Computed values

crystal & space group & method & remark & result \\
\hline
Gd$_{4}$N$_{2}$SeS$_{2}$ & No. 12 & DFT (r2SCAN) & - & theoretical smallest direct band-gap energy E$_{g}$,dir 1.67 eV \\
Sr$_{2}$CaSbBr$_{2}$Cl & No. 123 & WC & - & theoretical band-gap energy 1.42 eV \\
ordered Hf$_{2}$Te$_{0.5}$S$_{0.5}$ & No. 38 & DFT (PBEsol) & - & formation energy from the elements -0.73 eV atom⁻¹ \\
LuNbGe4 & Amm2 & PET-OMAD-S (machine-learned potential) & without LO-TO splitting & highest-frequency Γ mode without LO–TO splitting 240 1/cm \\